First-principles data

Q: What does r2SCAN+rVV10 give for Bi₄Ag₄Ba₃ (Immm)?
A: The average Bader volume of Ba is 28.0 Å3, the average Bader volume of Ag is 23.9 Å3 and the average Bader volume of Bi is 36.7 Å3.

Task: estimate the HSE result for a Cd substitutional on Cu (site 1 of 2) in Cu₃AsS₃Se (Cm) (1 out of 12).
Answer: average DOS within approximately ±0.4 eV of the Fermi level 0.124 states/eV per atom

Task: estimate the PET-OMat-S+D3(BJ) (machine-learned potential) result for a sheet of Mo2S3Se (Pmc21) (2 layers).
Answer: energy of cleavage 0.5 J/m2

Task: estimate the r2SCAN+U result for WRbCs₂F₆ (Fm3̄m).
Answer: principal EFG component Vzz at the Cs site 0.00 ×10²¹ V/m², principal EFG component Vzz at the Rb site 0.00 ×10²¹ V/m², principal EFG component Vzz at the W site 0.00 ×10²¹ V/m², principal EFG component Vzz at the F site 6.68 ×10²¹ V/m² and EFG asymmetry (F) 0.00

Q: What does r2SCAN+rVV10 give for the MoO₂(101) [P4₂/mnm]/AlSb(110) [F4̄3m] interface?
A: The shortest nearest-neighbor distance across the interface is 1.76 Å and the interface dipole is -1.06 eV.

Task: estimate the r²SCAN result for the CoFeMg (011) surface (Imma).
Answer: surface energy 1.8 J/m2

Task: estimate the r2SCAN+rVV10 result for AgNaKSb (P2₁/m).
Answer: E_above_hull 5 meV/atom, cohesive energy per atom 2.45 eV atom⁻¹, mass per unit volume 4.12 g cm⁻³ and formation energy per atom including spin-orbit coupling -0.447 eV atom⁻¹

Q: What does HSE06 + spin-orbit coupling give for electrons in the conduction band of Mo₂GaLiO₈ (P1̄) (remark: The electrons are so heavy that they may hop rather than move in bands, which the calculation assumes)?
A: The peak τ-scaled power factor σS²/τ at 300 K is 8.2 ×10¹⁰ W/(m K² s), the peak τ-scaled power factor σS²/τ at 600 K is 9.9 ×10¹⁰ W/(m K² s) and the peak τ-scaled power factor σS²/τ at 900 K is 10 ×10¹⁰ W/(m K² s).